formula	symmetry	method	result
AgBiTe3	R-3m	r2SCAN+D4	unit-cell volume (hexagonal axes) 885.9 Å³; number of formula units Z 6
Rh$_{4}$AuPb$_{3}$	P4/mmm, #123	DFT-r2SCAN	unit-cell volume (Z = 1) 142.5 Å³
3R-WS$_{2}$	-	r2SCAN+D3(BJ)	unit-cell volume (hexagonal axes) 161.6 Å³; number of atoms in the cell 9
Ti$_{2}$Al$_{3}$	P4/m, #83	DFT-PBEsol	unit-cell volume (10 atoms) 156.9 Å³; volume per atom 15.69 Å³
Cs$_{2}$HfF$_{6}$	P-3m1, #164	DFT-PBEsol	unit-cell volume (Z = 1) 173.3 Å³
Sb$_{2}$TeCl	R-3m, #166	r2SCAN+rVV10	unit-cell volume (hexagonal axes, 24 atoms) 774.7 Å³; volume per atom 32.28 Å³
YAlO$_{3}$	R-3c, #167	DFT-PBEsol	unit-cell volume (hexagonal axes) 301.4 Å³; number of formula units Z 6
TlBiSe$_{2}$	R-3m, #166	r2SCANh	unit-cell volume (hexagonal axes, 12 atoms) 362.0 Å³